DFT results

DFT-PBEsol gives La2AgAuIn2Ga4 [C2, monoclinic] ((001) biaxial strain, ε = -0.8%) a volume of 21.4 Å³ per atom. r2SCAN+rVV10 gives a self-localized electron in C6H12O2 [P-1, triclinic] a self-trapping energy of 0.90 eV, a depth of the level below the bottom of the conduction band of 2.55 eV, a lattice distortion energy of 1.65 eV and a hopping activation energy E_a of 0.57 eV. DFT (r2SCAN) predicts that Ga7P5Sb2 [R3m, rhombohedral] has a wavenumber of the lowest-lying optical phonon at the Brillouin zone centre (negative if imaginary) of 33.54 cm⁻¹. r2SCAN+U gives RbMn(NO2)3 [R3, rhombohedral] a distance between the nearest nitrogen and oxygen atoms of 1.24 Å, a distance between the nearest manganese and oxygen atoms of 2.31 Å and a distance between the nearest rubidium and oxygen atoms of 3.00 Å. DFT (r2SCAN) predicts that RuRhP [Pnma, orthorhombic] has a ρ × λ (worst axis) of 30.5 ×10⁻¹⁶ Ω m². PET-OMat-S (machine-learned potential) predicts that a neutral Zn antisite on the Cr site (Zn_Cr) in Zn2Cr3AlSe8 [R-3m, rhombohedral] (28-atom simulation cell, with respect to the elemental phases) has an E_f of 0.82 eV. HSE06 + spin-orbit coupling gives Ge4SeS3 [Pm, monoclinic] a S (undoped, τ ∝ 1/DOS, 600 K) of -474 μV K⁻¹ and a S (undoped, τ ∝ 1/DOS, 900 K) of -389 μV K⁻¹. r2SCAN+rVV10 predicts that Fm-3m Pt(111)/P2_12_12_1 GeF2(101) (remark: this method failed a lab check: work of separation) has an interfacial work of separation of 1.31 J/m². DFT (r2SCAN) predicts that Sc4AlC2S [P-6m2, hexagonal] has an electric field gradient V_zz at Al of -6.17 ×10²¹ V/m², a quadrupole asymmetry parameter for aluminum of 0.00, an absolute value of eQV_zz/h at the aluminum nucleus of 21.9 MHz, an Al NQR frequency ν_NQR (highest line) of 6.56 MHz, an electric field gradient V_zz at C of 0.45 ×10²¹ V/m² and a quadrupole asymmetry parameter for carbon of 0.00. BEEF-vdW predicts that Ag3Ga2BiSe6 [C2/m, monoclinic] has a density of states within about 0.4 eV of the Fermi energy of 0.173 states/eV per atom. DFT (r2SCAN) predicts that Pt2AuB [R-3m] has a volume of 14.5 Å³ per atom. r2SCAN with HSE06 band edges gives an In substitutional on Ge (In_Ge) in Ge5Si11 [P1, triclinic] (under growth conditions most conducive to the defect, on the 1a site at (0.49, 0.43, 0.69)) a formation energy at the VBM for charge state 0 of 1.39 eV and a formation energy at the VBM for charge state -1 of 1.42 eV. DFT (r2SCAN) gives InTiZnGa [Pmmm, orthorhombic] a volume of 16.7 Å³ per atom. DFT (r2SCAN) predicts that a random solid solution of Al3YC3 [R-3m, rhombohedral] (remark: The cell didn't keep the structure that is given, since its atoms moved up to 1.2 Å from their sites, so its values are those of a distorted form) has a mixing enthalpy of 96.6 meV atom⁻¹, a mixing enthalpy interaction parameter of 0.902 eV per shared site, a mass per unit volume of 3.57 g/cm^3 and an excess volume relative to Vegard's law of 2.2 %. DFT (r2SCAN) predicts that MnSnSb [Fmmm, orthorhombic] has a net spin moment of 0.00 μB per atom. r2SCAN with HSE06 band edges gives a vanadium substitutional on Co in YCo3O6 [C2/m, monoclinic] (Wyckoff site 4h, x = 0, y = 0.17, z = 0.5, in equilibrium with the competing phases the compound would decompose into) a formation energy at the VBM for charge state 0 of 3.16 eV, a formation energy at the VBM for charge state -1 of 6.22 eV and a formation energy at the VBM for charge state -3 of 14.20 eV. the study of doping limits (r2SCAN+rVV10, against HSE06's band edges) predicts that Ga2Se5 [C2/m, monoclinic] has an n-type doping limit below the conduction band minimum of 0.80 eV, a p-type doping limit above the VBM of 0.32 eV and a doping limit (lesser of n-type and p-type) of 0.32 eV. DFT (r2SCAN) predicts that CaY2ScAs4 [P2/m, monoclinic] has an unscreened plasma frequency of 3.05 eV, an RMS Fermi velocity of 4.99 ×10⁵ m/s, a λ × ρ_0 of 28.3 ×10⁻¹⁶ Ω m², a lowest free-carrier plasma energy of 2.87 eV, a highest plasma frequency ω_p in any direction of 3.19 eV and a resistivity scaling figure of merit ρλ for the best axis of 26.3 ×10⁻¹⁶ Ω m². DFT (r2SCAN) predicts that BaSrLa2Cu2S6 [Amm2, orthorhombic] has a mass per unit volume of 4.642 g/cm^3, a nearest-neighbor distance averaged over all atoms of 2.568 Å, a unit-cell edge length a of 10.83 Å, a b-axis length of 4.102 Å, a lattice parameter c of 13.24 Å and a mean nearest-neighbour (NN) distance of barium for a coordination number of 6 of 3.177 Å. r2SCAN+U+rVV10 gives NH4V(HPO3)2 [Cmc2_1, orthorhombic] a ΔH_f of -1.53 eV/atom. r2SCAN+rVV10 predicts that Ba4PdP [P2/m, monoclinic] has an average volume of barium atoms by Bader partitioning of 50.1 Å^3, an average volume of palladium atoms by Bader partitioning of 44.7 Å^3 and an average volume of phosphorus atoms by Bader partitioning of 42.9 Å^3. DFT (r2SCAN) gives TaNb2Ru5 [Pbam, orthorhombic] a real permittivity ε′ at 633 nm of 20 and an imaginary part of the dielectric function at 633 nm of 33. r2SCAN+rVV10 gives I4_1/amd Mo2N(001)/P3_121 IrGe4(10-11) an interfacial work of separation of 2.91 J/m², a shortest nearest-neighbour distance across the interface of 2.55 Å and a contact potential difference of -1.18 eV. hybrid DFT (HSE06) predicts that CsNa2P11 [R32, rhombohedral] has a computed E_g of 2.64 eV. r2SCAN + spin-orbit coupling gives SrAgScTe3 [Cmcm, orthorhombic] a spin-splitting energy ΔE (VB) of 0.00 meV, a linear-in-k valence-band spin-splitting parameter of 0.00 eV Å, a conduction-band spin splitting of 0.00 meV and a spin-splitting coefficient α for conduction electrons of 0.00 eV Å. DFT-PBEsol predicts that NbIr3 [Pm-3m] (at 2 GPa) has a wavenumber of the lowest-lying optical phonon at the Brillouin zone centre (negative if imaginary) of 143.3 cm⁻¹. DFT (r2SCAN) predicts that Pd6AuIn2 [C2/m, monoclinic] has a PDOS(E_F) of palladium 4d orbitals per eV per atom of Pd of 0.33, a PDOS(E_F) of gold 5d orbitals per eV per atom of Au of 0.088, a PDOS(E_F) of indium 5s orbitals per eV per atom of In of 0.074 and a PDOS(E_F) of indium 5p orbitals per eV per atom of In of 0.39. DFT (r2SCAN) predicts that Ti2Ni7 [Fmmm, orthorhombic] has a mass per unit volume of 8.058 g/cm^3, a nearest-neighbor distance averaged over all atoms of 2.334 Å, a unit-cell edge length a of 4.432 Å, a b-axis length of 8.111 Å, a lattice parameter c of 11.62 Å and a mean radius of the first coordination shell around the nickel site of 2.550 Å. rVV10 predicts that Sr3In2O4Te2 [R-3m] (at 3 GPa) has a unit-cell edge length a of 3.633 Å, a lattice parameter c of 57.15 Å, a mass per unit volume of 6.191 g/cm^3, a nearest-neighbor distance averaged over all atoms of 2.670 Å, a minimum first-shell coordination distance d_min of Sr of 2.532 Å and a distance from strontium to the furthest atom in its first coordination sphere of 2.571 Å. DFT (r2SCAN) gives MnRh3In2 [P-3m1, trigonal] a slope of ln(magnetic moment) vs. ln(volume) of 0.21 and a bulk modulus −V(∂P/∂V) of 173 GPa. DFT (r2SCAN) gives MgIr6P4 [P-6m2] an average volume of magnesium atoms by Bader partitioning of 5.7 Å^3, an average volume of iridium atoms by Bader partitioning of 16.5 Å^3 and an average volume of phosphorus atoms by Bader partitioning of 12.6 Å^3. r2SCAN+rVV10 gives RbBa2PaS5 [Immm, orthorhombic] a distance between the nearest protactinium and sulfur atoms of 2.59 Å, a distance between the nearest barium and sulfur atoms of 3.08 Å and a distance between the nearest rubidium and sulfur atoms of 3.80 Å.